Calculated properties

| formula | space group | case | theory | remark | result |
|---|---|---|---|---|---|
| YAgO2 | P6_3/mmc | mobile electrons | r2SCAN+SOC | - | largest ratio of power factor to scattering time at 300 K 3.7 ×10¹⁰ W/(m K² s); largest ratio of power factor to scattering time at 600 K 9.7 ×10¹⁰ W/(m K² s) |
| TaS4 | C2/c | hole-type charge carriers | r2SCAN+SOC | The undoped crystal's own electrons and holes change the coefficient by 10 μV/K or more up to 10¹⁸ per cm³ at 600 K and up to 10¹⁹ at 900 K, and the second set's often at heavier doping and lower temperature too. Those values hang on the gap, and on giving electrons and holes the same relaxation time. r2SCAN usually makes a gap too narrow. HSE06 gives these bands a gap of 1.29 eV | largest ratio of power factor to scattering time at 300 K 20 ×10¹⁰ W/(m K² s); largest ratio of power factor to scattering time at 600 K 39 ×10¹⁰ W/(m K² s); largest ratio of power factor to scattering time at 900 K 49 ×10¹⁰ W/(m K² s) |
| CaSn(AsO4)2 | C2/m | mobile electrons | r2SCAN+SOC | - | largest ratio of power factor to scattering time at 300 K 2.9 ×10¹⁰ W/(m K² s); largest ratio of power factor to scattering time at 600 K 7.8 ×10¹⁰ W/(m K² s); largest ratio of power factor to scattering time at 900 K 14 ×10¹⁰ W/(m K² s) |
| beta-MoO3 | - | hole-type charge carriers | HSE06+SOC | - | largest ratio of power factor to scattering time at 300 K 30 ×10¹⁰ W/(m K² s); largest ratio of power factor to scattering time at 600 K 52 ×10¹⁰ W/(m K² s); largest ratio of power factor to scattering time at 900 K 64 ×10¹⁰ W/(m K² s) |
| hexagonal BaBr2 | P-62m | electrons | HSE06+SOC | - | largest ratio of power factor to scattering time at 300 K 3.0 ×10¹⁰ W/(m K² s); largest ratio of power factor to scattering time at 600 K 8.5 ×10¹⁰ W/(m K² s); largest ratio of power factor to scattering time at 900 K 15 ×10¹⁰ W/(m K² s) |
| AgIn3P2Te2 | P-4m2 | hole-type charge carriers | HSE06+SOC | - | (S²σ/τ)_max at T = 300 K subject to abs(S) ≥ 100 μV/K 23 ×10¹⁰ W/(m K² s) |
| Li6WN4 | P42/nmc | electrons | r2SCAN+SOC | - | (S²σ/τ)_max at T = 300 K subject to abs(S) ≥ 100 μV/K 11 ×10¹⁰ W/(m K² s) |
| Wadsley–Roth Nb9O21(PO4) | I-4 | mobile electrons | HSE06+SOC | - | largest ratio of power factor to scattering time at 300 K 16 ×10¹⁰ W/(m K² s); largest ratio of power factor to scattering time at 600 K 22 ×10¹⁰ W/(m K² s); largest ratio of power factor to scattering time at 900 K 26 ×10¹⁰ W/(m K² s) |
| BiGaTeO6 | P312 | hole-type charge carriers | HSE06+SOC | - | largest ratio of power factor to scattering time at 300 K 6.2 ×10¹⁰ W/(m K² s); largest ratio of power factor to scattering time at 600 K 24 ×10¹⁰ W/(m K² s); largest ratio of power factor to scattering time at 900 K 49 ×10¹⁰ W/(m K² s) |
| Ba2ZnSi2O7 | C2/c | mobile electrons | HSE06+SOC | - | largest ratio of power factor to scattering time at 300 K 2.7 ×10¹⁰ W/(m K² s); largest ratio of power factor to scattering time at 600 K 7.5 ×10¹⁰ W/(m K² s); largest ratio of power factor to scattering time at 900 K 13 ×10¹⁰ W/(m K² s) |
| AsPO5 | P2_12_12_1 | hole-type charge carriers | r2SCAN+SOC | The holes are so heavy that they may hop rather than move in bands, which the calculation assumes | largest ratio of power factor to scattering time at 300 K 12 ×10¹⁰ W/(m K² s); largest ratio of power factor to scattering time at 600 K 17 ×10¹⁰ W/(m K² s); largest ratio of power factor to scattering time at 900 K 19 ×10¹⁰ W/(m K² s) |
| Sr4BiSbO | I4mm | hole-type charge carriers | r2SCAN+SOC | The undoped crystal's own electrons and holes change the coefficient by 10 μV/K or more up to 10¹⁸ per cm³ at 900 K, and the second set's often at heavier doping and lower temperature too. Those values hang on the gap, and on giving electrons and holes the same relaxation time. r2SCAN usually makes a gap too narrow. HSE06 gives these bands a gap of 1.11 eV | largest ratio of power factor to scattering time at 300 K 4.6 ×10¹⁰ W/(m K² s); largest ratio of power factor to scattering time at 600 K 12 ×10¹⁰ W/(m K² s); largest ratio of power factor to scattering time at 900 K 20 ×10¹⁰ W/(m K² s) |